Computed values

crystal	space group	system	theory	remark	result
Sc2CoNi	Amm2	-	r²SCAN	-	plasma frequency ω_p 2.39 eV; Fermi-surface rms average of v_F 2.13 ×10⁵ m/s; bulk resistivity × electron mean free path 21.8 ×10⁻¹⁶ Ω m²; minimum plasma frequency 1.55 eV; ω_p,max 3.01 eV; product of bulk resistivity and mean free path (ρ_0λ) along the optimal axis 16.0 ×10⁻¹⁶ Ω m²
YAgF4	I41md	-	r²SCAN	-	Ag 4d PDOS per atom integrated over occupied states 9.9; VBM-referenced center of mass of the occupied Ag 4d partial DOS -1.00 eV; Y 4d PDOS per atom integrated over occupied states 0.9; VBM-referenced center of mass of the occupied Y 4d partial DOS -5.03 eV; F 2p PDOS per atom integrated over occupied states 5.6; VBM-referenced center of mass of the occupied F 2p partial DOS -4.34 eV
SrMg4Ga(010)	Cmcm	terminated by half a plane of Mg over Mg	r²SCAN	-	surface formation energy 0.71 J/m^2
ZrAgAuZn	F-43m	-	r²SCAN	-	reflectance trough wavelength 580 nm; dip reflectivity R_dip 46 %
Sr2RhTeO6	C2/m	-	r2SCAN shifted to the HSE06 gap	-	refractive index at 589 nm in a direction 7° from the a axis 2.07; index of refraction at 589 nm almost perpendicular to the ab-plane 2.20; refractive index along the b axis at 589 nm 2.26
Nb3MoRu2	P4/mmm	-	HSE06	doubtful	near-Fermi-level density of states (DOS, window half-width ≈ 0.2 eV) 0.419 states/eV per atom
LaNa3Te3	R-3	-	r²SCAN	-	volume 35.7 A^3/atom
MnPd6Pt	Fm-3m	-	r²SCAN	-	D(E_F) with spin-orbit interaction 0.96 per eV per atom